First-principles data

Compound	Symmetry	Case	Functional	Remark	Result	experiment
tetragonal VSiO(PO4)2(100) slab	P4/ncc, #130	outermost layer half a plane of O, subsurface P, half a plane of O, O, O, VSiO, O, O, 2 O, P, P, 2 O and O	r2SCAN+U	-	empty surface states below conduction bottom 0.39 eV; tensile surface stress averaged over directions 0.4 N/m	-
orthorhombic Cs5CuGe2S8	Immm, #71	-	HSE06	-	calculated least direct gap 1.39 eV; calculated band gap with spin-orbit coupling 1.38 eV	-
cubic Sr4Zn6F19	I23, #197	-	r²SCAN	metallic, and in good metals electrons carry most of the heat	bulk over shear modulus 2.25; longitudinal sound speed 4.70 km/s; transverse sound speed 2.49 km/s; mean sound speed 2.78 km/s; Debye temperature 352 K; minimum lattice thermal conductivity 0.97 W/(m K)	-
gamma-CuTi-type TiAg	-	+2.4% strain applied along the [110] axis	r²SCAN	-	lowest optical phonon at the zone centre (negative if imaginary) 87.44 cm⁻¹	-
BiIrSe	P213	-	r²SCAN	-	electron Frohlich coupling 0.199; electron polaron binding 3.9 meV; electron polaron mass 0.38 m_e; hole Frohlich coupling 0.196; hole polaron binding 3.8 meV; hole polaron mass 0.40 m_e	-
tetragonal RuNbO4	I41md, #109	-	r²SCAN	-	sunlight absorbed by an opaque piece 70 %; daylight through a 10 nm film 54 %; width of hyperbolic range 0.00 eV; mean interband ε2 from 800 to 2500 nm 7.6	-
monoclinic La3Cr4AmO12	Pm, #6	-	r2SCAN+U shifted to the HSE06 gap	-	refractive index at 589 nm (at 14° from b) 2.16; refractive index at 589 nm (at 29° from c) 2.17; refractive index at 589 nm (at 27° from a) 2.18	-
1T-zirconium disulfide	-	-	r2SCAN and r2SCAN+rVV10	-	static dielectric constant 30.0	static permittivity 34.5 (CdI2 type, in the basal plane, 298 K, infrared reflectance)